Calculations on Sc4Ru5Sn in P4/mmm with DFT (r2SCAN) yield a shear modulus of 72.3 GPa, a Young's modulus of 189 GPa, a Poisson ratio of 0.30, a density of 8.18 g/cm³, a hydrostatic bulk modulus of 161 GPa and a universal anisotropy index of 0.31.
Calculations on HfZr5C5 in C2/m with DFT (r2SCAN) yield a shear modulus of 145 GPa and a Young's modulus of 352 GPa.
Calculations on CoNi2Sn4 in C2/m with DFT (PBEsol) yield a shear modulus of 55 GPa and a Young's modulus of 143 GPa.
In experiments on Bi2CuO4 (kusachiite, P4/ncc), the density is 8.64 g/cm³ (X-ray density). With DFT (r2SCAN), we obtain for Bi2CuO4 in I4cm a shear modulus of 29.2 GPa, a Young's modulus of 72.8 GPa, a Poisson ratio of 0.25, a density of 8.35 g/cm³, a hydrostatic bulk modulus of 45.2 GPa and a universal anisotropy index of 3.4.
Experiment gives MoO2 (rutile-type) a density of 6.47 g/cm³. Calculations on molybdenum(IV) oxide in Fm-3m with r2SCAN+U yield a shear modulus of 178 GPa, a Young's modulus of 444 GPa, a Poisson ratio of 0.24, a density of 7.06 g/cm³, a hydrostatic bulk modulus of 289 GPa and a universal anisotropy index of 0.34.
Calculations on K2CeO3 in C2/m with DFT (r2SCAN) yield a shear modulus of 32 GPa and a Young's modulus of 84 GPa.
With r2SCAN+rVV10, we obtain for ZnGaSnSb3 in Imm2 a shear modulus of 28.3 GPa, a Young's modulus of 71.6 GPa, a Poisson ratio of 0.27, a density of 5.66 g/cm³, a hydrostatic bulk modulus of 51.3 GPa and a universal anisotropy index of 0.50.
Calculations on OsGaAl in Fdd2 with DFT (r2SCAN) yield a shear modulus of 120 GPa and a Young's modulus of 302 GPa.
With DFT (r2SCAN), we obtain for La2Pt4Zn3Al in P-4m2 a shear modulus of 26.9 GPa, a Young's modulus of 75.0 GPa, a Poisson ratio of 0.40, a density of 11.1 g/cm³, a hydrostatic bulk modulus of 121 GPa and a universal anisotropy index of 0.30.
With DFT (r2SCAN), we obtain for Zn2GeF6 in P-31m a shear modulus of 26.4 GPa, a Young's modulus of 71.9 GPa, a Poisson ratio of 0.36, a density of 4.58 g/cm³, a hydrostatic bulk modulus of 81.7 GPa and a universal anisotropy index of 0.77.
Calculations on ScCoSi in Pnma with DFT (r2SCAN) yield a shear modulus of 89.4 GPa, a Young's modulus of 217 GPa, a Poisson ratio of 0.21, a density of 5.04 g/cm³, a hydrostatic bulk modulus of 126 GPa and a universal anisotropy index of 0.49.
Calculations on AcFe9Si4 in P6_3/mmc with DFT (r2SCAN) yield a shear modulus of 39 GPa and a Young's modulus of 106 GPa.
Calculations on Cr2TiSe4 in Cm with DFT (r2SCAN) yield a shear modulus of 35.8 GPa, a Young's modulus of 91.2 GPa, a Poisson ratio of 0.27, a density of 5.46 g/cm³, a hydrostatic bulk modulus of 67.0 GPa and a universal anisotropy index of 0.15.
With DFT (r2SCAN), we obtain for ScPo in P63/mmc a shear modulus of 27 GPa and a Young's modulus of 70 GPa.
With DFT (r2SCAN), we obtain for PdRhTiSe4 in Cm a shear modulus of 17.2 GPa, a Young's modulus of 48.4 GPa, a Poisson ratio of 0.40, a density of 7.02 g/cm³, a hydrostatic bulk modulus of 82.7 GPa and a universal anisotropy index of 24.
With DFT (r2SCAN), we obtain for HfNb5C6 in C2/m a shear modulus of 210 GPa, a Young's modulus of 512 GPa, a Poisson ratio of 0.22, a density of 8.66 g/cm³, a hydrostatic bulk modulus of 301 GPa and a universal anisotropy index of 0.15.
Calculations on Ta3Pd2 in I4/mmm with DFT (r2SCAN) yield a shear modulus of 65.4 GPa, a Young's modulus of 178 GPa, a Poisson ratio of 0.36, a density of 15 g/cm³, a hydrostatic bulk modulus of 211 GPa and a universal anisotropy index of 3.0.
With DFT (r2SCAN), we obtain for Ir2ZnGa in P4/mmm a shear modulus of 109 GPa, a Young's modulus of 284 GPa, a Poisson ratio of 0.31, a density of 15.8 g/cm³, a hydrostatic bulk modulus of 243 GPa and a universal anisotropy index of 0.11.
With DFT (r2SCAN), we obtain for CaPd5Au2 in I4/mmm a shear modulus of 44.6 GPa, a Young's modulus of 121 GPa, a Poisson ratio of 0.36, a density of 12.2 g/cm³, a hydrostatic bulk modulus of 141 GPa and a universal anisotropy index of 1.5.
Measurements on Ag0.5Al2.5S4 (alloy, spinel, Fd-3m) find a density of 3.26 g/cm³ (X-ray density). With DFT (r2SCAN), we obtain for AgAl5S8 in F-43m a shear modulus of 36.5 GPa, a Young's modulus of 96.6 GPa, a Poisson ratio of 0.32, a density of 3.20 g/cm³, a hydrostatic bulk modulus of 91.6 GPa and a universal anisotropy index of 1.4.
Calculations on CaCo2O4 in Pnma with r2SCAN+U yield a shear modulus of 134 GPa and a Young's modulus of 332 GPa.
With r2SCAN+rVV10, we obtain for Y6SbTe3Se2 in C2/m a shear modulus of 35.4 GPa, a Young's modulus of 91.1 GPa, a Poisson ratio of 0.29, a density of 6.06 g/cm³, a hydrostatic bulk modulus of 71.1 GPa and a universal anisotropy index of 2.6.
With DFT (r2SCAN), we obtain for BaFe2Al9 in P6/mmm a shear modulus of 50 GPa and a Young's modulus of 124 GPa.
With DFT (r2SCAN), we obtain for HfNiRhIn in F-43m a shear modulus of 56.0 GPa, a Young's modulus of 152 GPa, a Poisson ratio of 0.35, a density of 11.8 g/cm³, a hydrostatic bulk modulus of 173 GPa and a universal anisotropy index of 1.2.
Calculations on monoclinic cobalt monogermanide in C2/m with DFT (r2SCAN) yield a shear modulus of 96 GPa and a Young's modulus of 242 GPa.
With r2SCAN+rVV10, we obtain for Ag2SbS3 in Imm2 a shear modulus of 7.9 GPa, a Young's modulus of 21.9 GPa, a Poisson ratio of 0.39, a density of 5.24 g/cm³, a hydrostatic bulk modulus of 7.7 GPa and a universal anisotropy index of 23.
Calculations on CaCl2-type platinic oxide with DFT (r2SCAN) yield a shear modulus of 99 GPa and a Young's modulus of 261 GPa.
With DFT (r2SCAN), we obtain for Y4C2Te in Cmcm a shear modulus of 57.2 GPa, a Young's modulus of 142 GPa, a Poisson ratio of 0.24, a density of 5.57 g/cm³, a hydrostatic bulk modulus of 89.2 GPa and a universal anisotropy index of 0.23.
With DFT (r2SCAN), we obtain for CuSbAsO6 in C2/c a shear modulus of 56.6 GPa, a Young's modulus of 147 GPa, a Poisson ratio of 0.30, a density of 6.06 g/cm³, a hydrostatic bulk modulus of 106 GPa and a universal anisotropy index of 1.9.
Calculations on V6CoGa in Pm-3 with DFT (r2SCAN) yield a shear modulus of 96.4 GPa, a Young's modulus of 250 GPa, a Poisson ratio of 0.30, a density of 7.03 g/cm³, a hydrostatic bulk modulus of 204 GPa and a universal anisotropy index of 0.12.
Calculations on CoNi2Ga4 in I4/mmm with DFT (r2SCAN) yield a shear modulus of 65.0 GPa, a Young's modulus of 170 GPa, a Poisson ratio of 0.31, a density of 8.19 g/cm³, a hydrostatic bulk modulus of 150 GPa and a universal anisotropy index of 1.4.
With DFT (r2SCAN), we obtain for Ba2ZrTiN4 in P4mm a shear modulus of 45.7 GPa, a Young's modulus of 120 GPa, a Poisson ratio of 0.31, a density of 5.70 g/cm³, a hydrostatic bulk modulus of 104 GPa and a universal anisotropy index of 1.5.